Computed values

Calculations on ZrPt8 (I4/mmm) with r2SCAN+rVV10 yield a {001} Wulff area fraction of 2.9 %. Calculations on lead diselenide (I4/mcm) with r2SCAN yield a {001} Wulff area fraction of 0.0 %.